formula	space group	case	method	result	measured
Cr₃AlS₆	Imm2	-	DFT-r2SCAN	volume 19 Å³ per atom	-
ZrSrO₃	Pnma	-	DFT-PBEsol	energy of formation -3.4 eV per atom	formation enthalpy = -1767.3 kJ/mol, or -3.6634 eV/atom (298 K)
Lu₂SrO₄	Cmcm	-	PBE0	band gap by PBE0 5.44 eV	-
Al₂PdLi	Fm-3m	-	PBEsol with the coupling to phonons	Sommerfeld coefficient γ 2.73 mJ/(mol K²)	-
Pt₂Si₃	P-3m1	-	DFT-PBEsol	volume 16 Å³ per atom	-
zincblende BeS	F-43m	9 GPa	PET-OMAD-S (machine-learned potential)	volume 13 Å³ per atom	-
RhSc₃O₆	R3	-	r2SCAN+rVV10	net moment 0.0 μB per atom	-
CSi₃O₈	C2/m	-	DFT-PBEsol	hole mass (harmonic mean over directions) 1.445 m_e	-
Tl₃Th	Pm-3m	-	DFT-r2SCAN	energy of formation -0.2 eV per atom	-
BeLi₂F₄	P-3m1	-	DD-r2SCANH	excess of the least direct gap over the band gap by DD-r2SCANH 0.00 eV	-
ReTe2	Pa-3	-	DFT-r2SCAN	density 10.40 g/cm³; cohesive energy 3.85 eV/atom; states at Fermi level 0.27 per eV per atom	ReTe2 (orthorhombic, Pbca): density = 9.712 g/cm³ (calculated from lattice constants)
half-Heusler CoZrSb	-	-	DFT-PBEsol	lowest optical phonon at the zone centre (negative if imaginary) 207.9 cm⁻¹; mean lattice thermal conductivity at 300 K 23.75 W/(m K); mean lattice thermal conductivity at 300 K with a single isotope of each element 25.00 W/(m K)	thermal conductivity = 21 W/(m K) (half-Heusler, 323 K, undoped)